Simulation summary

Within SOGGA, CsHF in C2/m, monoclinic (pressurized to 4.5 GPa) is found to have a lowest optical phonon at the zone centre (negative if imaginary) of 34.05 cm⁻¹, a mean electronic relative permittivity of 2.655 and a long-wavelength refractive index (mean over directions) of 1.629. Within DFT (PBEsol), Ga5AlN2P4 in P3m1, trigonal (+1.6% biaxial strain in (11-20), no Poisson relaxation) is found to have a calculated band gap of 0.00 eV. Within r²SCAN+SOC, electrons in HfTiS4 in C2/m (remark: The undoped crystal's own electrons and holes change the coefficient by 10 μV/K or more up to 10¹⁹ per cm³ at 600 K and up to 10²⁰ at 900 K, and the second set's often at heavier doping and lower temperature too. Those values, of which some even have their sign reversed, hang on the gap, and on giving electrons and holes the same relaxation time. r2SCAN usually makes a gap too narrow. HSE06 gives these bands a gap of 1.09 eV) is found to have a Seebeck coefficient at 600 K (doping 1e+18 per cm³) of -219 μV/K, a Seebeck coefficient at 600 K (doping 1e+19 per cm³) of -482 μV/K, a Seebeck coefficient at 600 K (doping 1e+20 per cm³) of -305 μV/K and a Seebeck coefficient at 600 K (doping 1e+21 per cm³) of -139 μV/K. Ba2Cu(PO4)2 in C2/m was studied in hybrid DFT (HSE06), where its calculated least direct gap equals 4.21 eV. Within r²SCAN+rVV10, CdAl in P4/nmm, tetragonal is found to have a formation energy of 0.06 eV per atom. Within hybrid DFT (HSE06), LaNiGa5 in P4/mmm, tetragonal is found to have a lowest optical phonon at the zone centre (negative if imaginary) of 47.43 cm⁻¹. Within r²SCAN+rVV10, a TiN(100)/Cu2ZnGeS4(110) stack (remark: this method failed a lab check: work of separation) is found to have a work of separation of 0.685 J/m². lithium metasilicate in Cmc2_1, orthorhombic was studied in DFT (r2SCAN), where its formation energy equals -2.73 eV per atom. Experimentally, Li2SiO3 (Cmc21) has a formation enthalpy of -1648.1 kJ/mol (298 K). Within DFT (r2SCAN), MgSbAsO6 in P-31c, trigonal is found to have a strongest infrared line of 539 cm-1, a strongest infrared line's intensity of 2547 km/mol, a total infrared intensity of 5974 km/mol and a highest polar longitudinal frequency of 755 cm-1. Within DFT (r2SCAN), YMn4B4 in P2/c is found to have a largest spin moment within a sphere of 2.16 μB, a mean spin splitting in the top 1 eV of filled states of 0.050 eV, a mean spin splitting in the bottom 1 eV of empty states of 0.059 eV and a largest spin polarisation of a current of 32 %. C8H6N2O2Te4 in P-1 was studied in r²SCAN+D3(BJ), where its density equals 3.494 g/cm³, its mean distance to the nearest neighbour equals 1.365 Å, its lattice constant a equals 4.242 Å, its lattice constant b equals 6.834 Å, its lattice constant c equals 11.49 Å and its mean distance from the Te site to its first shell of neighbours equals 2.059 Å. Electron transport in copper(I) hexafluoroantimonate in Fm-3m, cubic was studied in HSE06+SOC, where its Seebeck coefficient at 300 K (doping 1e+18 per cm³) equals -417 μV/K, its Seebeck coefficient at 300 K (doping 1e+19 per cm³) equals -226 μV/K and its Seebeck coefficient at 300 K (doping 1e+20 per cm³) equals -74 μV/K. Ba2HfF8 in Cm was studied in DFT (r2SCAN), where its bulk over shear modulus equals 1.99, its longitudinal sound speed equals 3.90 km/s, its transverse sound speed equals 2.14 km/s, its mean sound speed equals 2.39 km/s, its Debye temperature equals 286 K and its minimum lattice thermal conductivity equals 0.73 W/(m K). Within vdW-DF-cx, Sn4Zn2S3Se3 in C2/m is found to have a density of states within about 0.4 eV of the Fermi level of 0.098 states/eV per atom. Within DFT (r2SCAN), HfCr2 in Cmcm, orthorhombic is found to have a net spin moment (with spin-orbit coupling) of 0.07 μB per formula unit. Within DFT (r2SCAN), NdAl2Ge2 in P-3m1, trigonal is found to have a permittivity at 633 nm (ε1) of 8.7 and a permittivity at 633 nm (ε2) of 13.